Calculated properties

When Cr2Li3NaO6 [#13] is calculated with PBE+U, the magnetic moment per formula unit is 0.00 μB.

We ran r2SCAN+rVV10 on CsAgZrTe2S [Cmcm] and found that its magnetic moment per formula unit is 0.00 μB.

We ran r²SCAN on Ni6Sc12Ge [#204] and found that its magnetic moment per formula unit is 0.79 μB.

When Al4NiMn3 [#69] is calculated with r²SCAN (remark: another spin order may be lower), the magnetic moment per formula unit is 9.30 μB.

We ran r2SCAN+U on Sr3CoFe2O9 [C2/m] and found that its magnetic moment per formula unit is 11.00 μB.

We ran r2SCAN+U on KMnCl3·2H2O [P-1] and found that its magnetic moment per formula unit is 5.00 μB.

We ran r²SCAN on Ir3Co3Mo2 [#38] and found that its magnetic moment per formula unit is 0.00 μB.

We ran PBE+U on AlCo3B6O15 [#146] and found that its magnetic moment per formula unit is 0.00 μB.

When Co4W3Ta2 [#164] is calculated with PBEsol+SOC (remark: another spin order may be lower), the magnetic moment per formula unit is 6.55 μB.

We ran HSE06+D3 on NaLi3B4C4 [P-3m1] and found that its magnetic moment per formula unit is 0.00 μB.

We ran r²SCAN on Sr2ScIrO6 [C2/m] and found that its magnetic moment per formula unit is 2.0 μB.

When GaPt7Ca2P3 [#119] is calculated with r²SCAN, the magnetic moment per formula unit is 0.00 μB.

When PtCuF6 [#2] is calculated with r2SCAN+rVV10, the magnetic moment per formula unit is 1.00 μB.

We ran r2SCAN+rVV10 on Cs7Sc15S24 [P-31m] and found that its magnetic moment per formula unit is 0.00 μB.

When C16H24Br4CuN2 [C2] is calculated with r2SCAN+D3(BJ) (remark: another spin order may be lower), the magnetic moment per formula unit is 1.00 μB.

We ran r2SCAN+rVV10 on Mg2AgKCl6 [#26] and found that its magnetic moment per formula unit is 0.00 μB.

When GaB6 [#164] is calculated with r²SCAN, the magnetic moment per formula unit is 0.00 μB.

When ZnMnO2 [#141] is calculated with r2SCAN+rVV10 (remark: other calculations of this phase find no net moment), the magnetic moment per formula unit is 5.00 μB.

When Ca5B3O9F [#8] is calculated with r²SCAN, the magnetic moment per formula unit is 0.00 μB.

We ran r²SCAN on ZnPt2Fe [#123] and found that its magnetic moment per formula unit is 0.00 μB.

When AgIn3 [Pm-3m] is calculated with GGA-PBEsol, the magnetic moment per formula unit is 0.00 μB.

When GaCo5Mn6 [#65] is calculated with r²SCAN, the magnetic moment per formula unit is 27.15 μB.

We ran r²SCAN on ZnCo2Y3 [#123] (remark: another spin order may be lower) and found that its magnetic moment per formula unit is 1.12 μB.

When CdNi2O4 [I41/amd] is calculated with r2SCAN+U, the magnetic moment per formula unit is 2.00 μB.

We ran r²SCAN on GaPtMg [#194] and found that its magnetic moment per formula unit is 0.00 μB.

We ran r2SCAN+D4 on FeOCl-type HfNCl and found that its magnetic moment per formula unit is 0.00 μB.

We ran r2SCAN+rVV10 on Bi2CdCa2 [#36] and found that its magnetic moment per formula unit is 0.00 μB.

We ran r2SCAN+U on Ta2Cr2O11 [#166] and found that its magnetic moment per formula unit is 0.00 μB.

We ran r²SCAN on Nd2CuRuO6 [P21/c] (remark: 4f moments left out) and found that its magnetic moment per formula unit is 3.0 μB.

When Mn3TiN3 [P2/m] is calculated with r²SCAN, the magnetic moment per formula unit is 0.04 μB.

We ran r²SCAN on low-temperature monoclinic BiBaO3 [#14] and found that its magnetic moment per formula unit is 0.00 μB.

We ran GGA-PBE on AlMn3Ir4 [#229] (remark: another spin order may be lower) and found that its magnetic moment per formula unit is 11.90 μB.